Simulation summary

With r²SCAN+rVV10, we obtain for Ga3AsSe3 (space group Cm) a conventional cell volume of 337.4 Å³, a number of atoms in the cell of 14 and a volume per atom of 24.10 Å³. Calculations on Mo4Nb (space group R-3m) with DFT (PBEsol) yield a conventional cell volume (hexagonal axes) of 235.5 Å³ and a number of atoms in the cell of 15. With PET-OMat-S (machine-learned potential), we obtain for PbLa3N2 (space group I4/mmm) a conventional cell volume (Z = 2) of 298.5 Å³. Calculations on Ir2SmGdB8 (space group I4/mmm) with PBE+U yield a conventional cell volume (Z = 4) of 541.0 Å³.